DFT results

At the LDA level, L12 Al3Sc in #221 shows a volume of 16.4 Å³ per atom.